{"formula": "HfZrO4", "sg": "Pc", "case": "Mg on Hf's site next to interstitial H, an ordered alloy", "xc": "HSE", "remark": "the host may rearrange around Mg_Hf(0)", "binding energy of the complex (neutral pair from neutral constituents, positive if bound) [eV]": 4.84}
{"formula": "baddeleyite-type hafnium dioxide", "case": "Ca(Hf)-W(Hf)", "xc": "HSE", "remark": "some electrons of W_Hf(-3) may be the host's own", "binding energy of the complex (Fermi level at the conduction band minimum, positive if bound) [eV]": -0.62}
{"formula": "monoclinic ZrO2", "sg": "P21/c", "case": "Ga on Zr's site next to Mg on Zr's site", "xc": "r²SCAN", "binding energy of the complex (Ga(Zr)[-] + Mg(Zr)[2-] -> (Ga(Zr)-Mg(Zr))[3-], positive if bound) [eV]": -0.17}
{"formula": "wurtzite GaN", "sg": "P63mc", "case": "As on N's site next to interstitial Li", "xc": "HSE", "binding energy of the complex (As(N)[+] + Liᵢ[+] -> (As(N)-Liᵢ)[2+], positive if bound) [eV]": -0.10, "binding energy of the complex (As(N)[0] + Liᵢ[+] -> (As(N)-Liᵢ)[+], positive if bound) [eV]": 0.29}
{"formula": "α-quartz germanium oxide", "case": "Y(Ge)-Hᵢ", "xc": "HSE", "remark": "the host may rearrange around Y_Ge–H_i(+2); Y_Ge can rearrange into a lower defect; the host may rearrange around Y_Ge(+1)", "binding energy of the complex (Y(Ge)[+] + Hᵢ[+] -> (Y(Ge)-Hᵢ)[2+], positive if bound) [eV]": 0.68}
{"formula": "MgO (magnesia)", "case": "Al(Mg)-Li(Mg)", "xc": "HSE", "binding energy of the complex (Fermi level at the valence band maximum, positive if bound) [eV]": 0.09, "binding energy of the complex (Fermi level in the middle of the gap, positive if bound) [eV]": 0.43, "binding energy of the complex (Fermi level at the conduction band minimum, positive if bound) [eV]": 0.43, "binding energy of the complex (neutral pair from neutral constituents, positive if bound) [eV]": 6.60}
{"formula": "sapphire (aluminium oxide)", "case": "Ga(Al)-v(O)", "xc": "r²SCAN", "binding energy of the complex (Ga(Al)[0] + v(O)[2+] -> (Ga(Al)-v(O))[2+], positive if bound) [eV]": 0.22, "binding energy of the complex (Ga(Al)[0] + v(O)[0] -> (Ga(Al)-v(O))[0], positive if bound) [eV]": 1.37, "binding energy of the complex (Ga(Al)[-] + v(O)[0] -> (Ga(Al)-v(O))[-], positive if bound) [eV]": 2.02}
{"formula": "GaAs (gallium(III) arsenide)", "case": "As(Ga)-As(Ga)", "xc": "r²SCAN", "remark": "the host may rearrange around As_Ga–As_Ga(0)", "binding energy of the complex (As(Ga)[0] + As(Ga)[0] -> (As(Ga)-As(Ga))[0], positive if bound) [eV]": 0.17}
{"formula": "BN (boron nitride)", "sg": "#216", "case": "C(B)-v(N)", "xc": "HSE", "remark": "C_B–v_N can rearrange into a lower defect; v_N can rearrange into a lower defect", "binding energy of the complex (C(B)[+] + v(N)[+] -> (C(B)-v(N))[2+], positive if bound) [eV]": -0.09, "binding energy of the complex (C(B)[+] + v(N)[0] -> (C(B)-v(N))[+], positive if bound) [eV]": 2.01, "binding energy of the complex (C(B)[+] + v(N)[-] -> (C(B)-v(N))[0], positive if bound) [eV]": 2.97}
{"formula": "beta-trisilicon tetranitride", "sg": "#176", "case": "Mg(Si)-Hᵢ", "xc": "PBE0", "binding energy of the complex (Mg(Si)[-] + Hᵢ[+] -> (Mg(Si)-Hᵢ)[0], positive if bound) [eV]": 1.17, "binding energy of the complex (Mg(Si)[2-] + Hᵢ[+] -> (Mg(Si)-Hᵢ)[-], positive if bound) [eV]": 1.88, "binding energy of the complex (Mg(Si)[2-] + Hᵢ[-] -> (Mg(Si)-Hᵢ)[3-], positive if bound) [eV]": -0.82}
{"formula": "ZrSiO4", "sg": "I41/amd", "case": "Al on Si's site next to Y on Zr's site", "xc": "HSE", "remark": "the host may rearrange around Al_Si–Y_Zr(+1)", "binding energy of the complex (Al(Si)[+] + Y(Zr)[0] -> (Al(Si)-Y(Zr))[+], positive if bound) [eV]": 0.15}
{"formula": "InGaZnO4", "sg": "P2/m", "case": "Si on Ga's site next to a vacancy of O, an ordered alloy", "xc": "HSE", "binding energy of the complex (Si(Ga)[+] + v(O)[2+] -> (Si(Ga)-v(O))[3+], positive if bound) [eV]": -0.23, "binding energy of the complex (Si(Ga)[+] + v(O)[0] -> (Si(Ga)-v(O))[+], positive if bound) [eV]": 0.32}
{"formula": "GaP (gallium(III) phosphide)", "case": "Si(Ga)-Hᵢ", "xc": "HSE", "binding energy of the complex (Si(Ga)[+] + Hᵢ[+] -> (Si(Ga)-Hᵢ)[2+], positive if bound) [eV]": -0.31, "binding energy of the complex (Si(Ga)[+] + Hᵢ[-] -> (Si(Ga)-Hᵢ)[0], positive if bound) [eV]": 1.11}
{"formula": "anatase titania", "case": "Mg(Ti)-Hᵢ", "xc": "HSE", "binding energy of the complex (Fermi level in the middle of the gap, positive if bound) [eV]": 0.41, "binding energy of the complex (Fermi level at the conduction band minimum, positive if bound) [eV]": 0.41, "binding energy of the complex (neutral pair from neutral constituents, positive if bound) [eV]": 2.70}
{"formula": "wurtzite AlN", "sg": "P63mc", "case": "Be on Al's site next to Hf on Al's site", "xc": "HSE", "binding energy of the complex (Fermi level at the valence band maximum, positive if bound) [eV]": 0.19, "binding energy of the complex (Fermi level in the middle of the gap, positive if bound) [eV]": 0.74, "binding energy of the complex (Fermi level at the conduction band minimum, positive if bound) [eV]": 0.16, "binding energy of the complex (neutral pair from neutral constituents, positive if bound) [eV]": 4.67}
{"formula": "C (carbon)", "sg": "#227", "case": "Be(C)-Hᵢ", "xc": "HSE", "binding energy of the complex (Fermi level at the valence band maximum, positive if bound) [eV]": 2.58, "binding energy of the complex (Fermi level in the middle of the gap, positive if bound) [eV]": 4.09, "binding energy of the complex (Fermi level at the conduction band minimum, positive if bound) [eV]": 0.06, "binding energy of the complex (neutral pair from neutral constituents, positive if bound) [eV]": 4.20}